Formula; Theory; Remark; Refractive index at a wavelength of 633 nm
amorphous In60Mg29Ga11 oxide; r2SCAN with HSE06's shift; a learned potential made the glass; 2.017
amorphous tin germanium oxide (Sn0.72Ge0.28O2); r2SCAN with HSE06's shift; a learned potential made the glass; 1.979
amorphous Sn-Zn-In-O (cation ratio Sn:Zn:In = 62:30:8); r2SCAN with HSE06's shift; a learned potential made the glass; 2.079
amorphous B64H16Si12C8 at 2.343 g/cm³; r2SCAN with HSE06's shift; "a learned potential made the glass; this method failed a lab check: refractive index"; 3.301
amorphous N37Si36C16H11 at 2.983 g/cm³; r2SCAN with HSE06's shift; "a learned potential made the glass; this method failed a lab check: refractive index"; 2.218
amorphous tin gallium oxide (Ga/(Sn+Ga) = 0.31); r2SCAN with HSE06's shift; a learned potential made the glass; 2.024
amorphous H37B36Si27 at 2.069 g/cm³; r2SCAN with HSE06's shift; "a learned potential made the glass; this method failed a lab check: refractive index"; 3.333
amorphous SiC (atomic ratio Si:C = 76:24, mass density 2.428 g cm⁻³); r2SCAN with HSE06's shift; "a learned potential made the glass; this method failed a lab check: refractive index"; 3.701
amorphous indium zinc germanium oxide (Zn/(In+Zn+Ge) = 0.29, Ge/(In+Zn+Ge) = 0.09); r2SCAN with HSE06's shift; a learned potential made the glass; 2.101
amorphous silicon lanthanum zinc oxide (La/(Si+La+Zn) = 0.32, Zn/(Si+La+Zn) = 0.12); r2SCAN with HSE06's shift; a learned potential made the glass; 1.739
amorphous zinc aluminum indium oxide (Al/(Zn+Al+In) = 0.28, In/(Zn+Al+In) = 0.21); r2SCAN with HSE06's shift; a learned potential made the glass; 1.943